DFT results

InAsS4 (I-4, No. 82), holes in the valence band by HSE06 + SOC -> maximum PF/τ at 300 K 22 ×10¹⁰ W/(m K² s), maximum PF/τ at 600 K 39 ×10¹⁰ W/(m K² s), maximum PF/τ at 900 K 46 ×10¹⁰ W/(m K² s)
barium zirconium borate (R-3c, No. 167), electron carriers by HSE06 + SOC -> maximum PF/τ at 300 K 5.1 ×10¹⁰ W/(m K² s), maximum PF/τ at 600 K 13 ×10¹⁰ W/(m K² s), maximum PF/τ at 900 K 19 ×10¹⁰ W/(m K² s)
tungsten ditelluride (R3m, No. 160), holes in the valence band by HSE06 + SOC -> maximum PF/τ at 300 K 7.3 ×10¹⁰ W/(m K² s), maximum PF/τ at 600 K 14 ×10¹⁰ W/(m K² s), maximum PF/τ at 900 K 23 ×10¹⁰ W/(m K² s)
YScGe2O7 (C2), electrons by HSE06 + SOC -> maximum PF/τ at 300 K 2.9 ×10¹⁰ W/(m K² s), maximum PF/τ at 600 K 7.7 ×10¹⁰ W/(m K² s), maximum PF/τ at 900 K 14 ×10¹⁰ W/(m K² s)
Bi2TeO6 (Cmce), holes by r²SCAN + SOC -> maximum PF/τ at 300 K 16 ×10¹⁰ W/(m K² s), maximum PF/τ at 600 K 26 ×10¹⁰ W/(m K² s), maximum PF/τ at 900 K 32 ×10¹⁰ W/(m K² s)
MgHg4S5 (I-4m2), electrons by HSE06 + SOC -> maximum PF/τ at 300 K 1.3 ×10¹⁰ W/(m K² s), maximum PF/τ at 600 K 3.6 ×10¹⁰ W/(m K² s), maximum PF/τ at 900 K 6.3 ×10¹⁰ W/(m K² s)
Ca4Bi2Te (I-42d, No. 122), holes in the valence band by HSE06 + SOC -> peak relaxation-time-normalized power factor at 300 K with S at least 100 μV K⁻¹ in absolute value 2.7 ×10¹⁰ W/(m K² s)
Hf3GeO8 (I-42m, No. 121), electron carriers by r²SCAN + SOC -> maximum PF/τ at 300 K 24 ×10¹⁰ W/(m K² s), maximum PF/τ at 600 K 46 ×10¹⁰ W/(m K² s), maximum PF/τ at 900 K 51 ×10¹⁰ W/(m K² s)